Simulation summary

formula; space group; functional; r2SCAN-calculated heat capacity Cp at 300 K [J/(mol K)]; experiment
AlGe3Si6; I-4m2, no. 119; r²SCAN, quasi-harmonic to first order, at constant pressure; 213; -
LiSn3; R-3m; r²SCAN, quasi-harmonic to first order, at constant pressure, with the electrons' part, if any; 96.4; -
MgHfZr; P4/nmm, no. 129; r²SCAN, quasi-harmonic to first order, at constant pressure, with the electrons' part, if any; 74.4; -
zinc(II) selenide (ZnSe); -; r²SCAN, quasi-harmonic to first order, at constant pressure, with the electrons' part, if any; 47.6; heat capacity = 48.4 J/(mol K) (Kodak Irtran 4)